According to r²SCAN with HSE06 band edges, an O-on-F substitution in BaGaF5 (#19) (on the 4a site, fractional coordinates 0.02, 0.86, 0.0) has an E_CBM - E(3+/2+) of 8.36 eV, an E_CBM - E(2+/+) of 7.64 eV, an E(+/0) - E_VBM of 1.83 eV and a donor ionization energy (+/0) of 6.71 eV. According to HSE06+BSE, YLuH2O2S2 (#6) (remark: doubtful) has a binding energy E_bind of the lowest momentum-direct exciton of 0.535 eV and a n_BSE(589 nm) of 2.325. As measured, NiCr2O4 (phase not stated) has a formation enthalpy of -1392 kJ/mol (298 K). At the r²SCAN+U level, NiCr2O4 (Ima2) shows a formation energy from the elements of -2.0 eV atom⁻¹. According to DFT (r2SCAN), YScNi2Al (#44) has a volume-normalized absorption cross section of a small nanosphere in water (400–700 nm) of 18 μm²/μm³ and a volume-normalized absorption cross section of a small nanosphere in water (700–1350 nm) of 6.0 μm²/μm³. At the r²SCAN+U+rVV10 level, Mn2PtBr8 (C2/m) shows a formation energy from the elements of -0.8 eV atom⁻¹. According to DFT (r2SCAN), Y2Sc2Si2N (I4/mmm) has a reflectance at a wavelength of 450 nm of 37 %, a reflectance at a wavelength of 550 nm of 47 %, a reflectance at a wavelength of 633 nm of 48 % and a reflectance at a wavelength of 650 nm of 48 %. According to r²SCAN+rVV10, the (10-17) facet of Po2Te3 (#166) has a surface energy of 0.3 J/m². At the hybrid DFT (HSE06) level, Mg2CdWN4 (Pmn21) shows a calculated bandgap of 3.6 eV. At the r²SCAN+rVV10 level, NaHgAlCl4 (#11) shows a V_zz(Na) of 0.45 ×10²¹ V/m², an electric field gradient asymmetry η at the sodium nucleus of 0.51, a Na NQCC (absolute value) of 1.13 MHz, a highest Na NQR frequency of 0.590 MHz, a V_zz(Al) of -1.10 ×10²¹ V/m² and an electric field gradient asymmetry η at the aluminum nucleus of 0.01. According to r²SCAN+rVV10, amorphous Ga2O3 (remark: a learned potential made the glass) has an average BEC of Ga of 2.97 e and an average BEC of O of -1.98 e. At the hybrid DFT (HSE06) level, LaNi4Ag (#216) shows an average DOS within approximately ±0.2 eV of the Fermi level of 0.537 states/eV per atom, a Voigt–Reuss–Hill shear modulus of 50.18 GPa, a modulus of elasticity (Hill average) of 132.9 GPa, a second-order elastic constant C11 of 183.3 GPa, a second-order elastic constant C12 of 97.09 GPa and a second-order elastic constant C44 of 55.55 GPa. According to DFT (r2SCAN), the (112) facet of TaMnP (#62) (top layer MnP2, then Ta) has a surface energy of 1.9 J/m². At the hybrid DFT (HSE06) level, Y2S2Te (#71) shows a unit-cell edge length a of 4.191 Å, a unit cell dimension b of 5.340 Å, a cell length c of 13.49 Å, a calculated density of 4.066 g/cm³ and an average nearest-neighbor distance of 2.790 Å. At the DFT (r2SCAN) level, Sc4Mg5Ni2 (#10) shows a minimum scandium–nickel bond distance d_min of 2.54 Å, a minimum magnesium–nickel bond distance d_min of 2.87 Å and a Mg–Mg nearest-neighbor distance of 2.95 Å. According to r²SCAN+U, CaNi(AsO4)(OH) (P212121) (at 300 K) has a lattice thermal conductivity κ_L of an individual 100 nm crystallite along the a axis of 2.9 W/m·K, a lattice thermal conductivity along the b axis within a single 100 nm grain of 2.5 W/m·K and a κ_L along c in a single 100 nm grain of 3.0 W/m·K. According to r²SCAN with spin–orbit coupling, silver metaborate (#9) has an intrinsic S at T = 900 K (DOS scattering model) of -654 μV K⁻¹. According to MS2, HoAu2 (#139) has a formation energy from the elements of -0.9 eV atom⁻¹. At the SevenNet-0+D3(BJ) (machine-learned potential) level, Zn2CdO3 (#36) shows a lowest zone-centre optic mode frequency (negative when imaginary) of 73.16 1/cm. At the PBEsol+SOC level, HfTiSi (#69) shows an average DOS within approximately ±0.2 eV of the Fermi level of 0.515 states/eV per atom. At the r²SCAN with HSE06 band edges level, a film of WSi2 on Cd2SeTe(110) (remark: this method failed a lab check: a barrier's change between two contacts on one III–V crystal; this method failed a lab check: a barrier's change between two nitrides or other such compounds on Si or Ge) shows an n-type Schottky barrier height of 0.00 eV and a p-type Schottky barrier height of 1.10 eV. At the DFT (r2SCAN) level, amorphous WNbB alloy (atomic ratio W:Nb:B = 50:12:38) (remark: a learned potential made the glass) shows a ρ_KG(300 K) of 173 μΩ cm. At the DFT (r2SCAN) level, NaTaSe2 (#187) shows a formation energy from the elements of -1.1 eV atom⁻¹. Experimentally, YSF (hexagonal β, P63/mmc) has a density of 3.93 g/cm³ (293 K, directly measured, not X-ray, direct density measurement). According to DFT (r2SCAN), yttrium sulfofluoride (#62) has a unit-cell edge length a of 11.45 Å, a unit cell dimension b of 4.021 Å, a cell length c of 5.347 Å, a calculated density of 3.777 g/cm³, an average nearest-neighbor distance of 2.419 Å and a min. S–1NN distance of 2.700 Å. At the r²SCAN+rVV10 level, CrPt4NiP (#123) shows an average DOS within approximately ±0.2 eV of the Fermi level of 0.791 states/eV per atom, a near-E_F spin polarization of 73.30 % and a maximum site-projected spin moment of 3.131 μB. At the DFT (r2SCAN) level, VIrGe (F-43m) shows an effective mass of electrons of 0.47 m₀. At the DFT (PBEsol) level, Ti3Zn2Al (#123) shows a formation energy from the elements of -0.3 eV atom⁻¹. According to DFT (r2SCAN), the (001) facet of B1 potassium bromide (thickness t = 19.7 Å) has a fraction of incident light absorbed by the unsupported film at 589 nm of 0.000 % and a fraction of incident light absorbed by the unsupported film at 193 nm of 4.913 %. At the hybrid DFT (HSE06) level, a pair made of a missing N atom and the H interstitial in c-boron nitride (remark: v_N–H_i(-1) can rearrange into a lower defect; v_N–H_i can rearrange into a lower defect) shows an acceptor ionization energy (0/−) of 5.15 eV and an E_CBM - E(0/−) of 0.65 eV. At the DFT (r2SCAN) level, Sc12Ni5Ga (#71) shows a Sc 3d contribution to N(E_F) in states per eV per Sc atom of 0.90, a Ni 3d contribution to N(E_F) in states per eV per Ni atom of 0.40, a Ga 4s contribution to N(E_F) in states per eV per Ga atom of 0.011 and a Ga 4p contribution to N(E_F) in states per eV per Ga atom of 0.33. According to r²SCAN+rVV10, K3Pb2US6 (C2/m) has a formation energy from the elements of -1.4 eV atom⁻¹. At the DFT (r2SCAN) level, BaW2TeO9 (P21) shows a clamped-ion dielectric permittivity ε(∞) of 4.16, an ionic dielectric constant of 14.9, a refractive index of 2.04, a double refraction of 0.115, a sub-bandgap reflectance of 0.117 and an electronic polarizability of 22.5 Å³ per formula unit. At the DFT (r2SCAN) level, CoPd3Al6 (#156) shows a minimum cobalt–aluminum bond distance d_min of 2.39 Å and a minimum palladium–aluminum bond distance d_min of 2.50 Å.